First-principles data

When Pt3CuO4 (Pmna) (temperature: 300) is calculated with Boltzmann equation in r²SCAN+rVV10 (remark: without scattering by spins), the direction-averaged lattice thermal conductivity κ_L at 300 K from dispersion-corrected r2SCAN is 51.4 W/(m K), the smallest principal value of the lattice thermal conductivity tensor at 300 K from the Boltzmann transport equation with r²SCAN is 38.08 W/(m K) and the lattice thermal conductivity anisotropy ratio κ_max/κ_min at 300 K (BTE, r2SCAN) is 1.63.